First-principles data

hexagonal MgHfO2 (P6_3/mmc); r2SCAN; density: 9.21 g cm⁻³; energy relative to the most stable decomposition products: 188 meV/atom; crystal binding energy relative to isolated atoms: 6.17 eV/atom
tetragonal CdFeI4 (I-4); r2SCAN+U+rVV10; density: 4.78 g cm⁻³; energy relative to the most stable decomposition products: 39 meV/atom
tetragonal Ca2NiRhH5 (P4/mmm); PBEsol; density: 4.60 g cm⁻³; N(EF): 0.21 per eV per atom
tetragonal EuAu2Ga2 (I4/mmm); r2SCAN; density: 10.95 g cm⁻³; energy relative to the most stable decomposition products: 36 meV/atom; crystal binding energy relative to isolated atoms: 3.57 eV/atom; N(EF): 0.62 per eV per atom
tetragonal MgIr4Zn3 (P4/mmm); r2SCAN; density: 14.89 g cm⁻³; crystal binding energy relative to isolated atoms: 4.53 eV/atom; N(EF): 0.83 per eV per atom
tetragonal UNiBi2 (P4/nmm); PBEsol; density: 13.21 g cm⁻³; N(EF): 1.78 per eV per atom
monoclinic Fe2InSe2 (C2/m); r2SCAN; density: 6.03 g cm⁻³; energy relative to the most stable decomposition products: 186 meV/atom; crystal binding energy relative to isolated atoms: 3.61 eV/atom; N(EF): 0.17 per eV per atom
hexagonal titanium diberyllide (P6/mmm); PBE; density: 3.20 g cm⁻³; energy relative to the most stable decomposition products: 45 meV/atom; crystal binding energy relative to isolated atoms: 4.40 eV/atom; N(EF): 0.66 per eV per atom; vs experiment: TiBe2 (Fd-3m): density = 3.262 g/cm³ (X-ray density)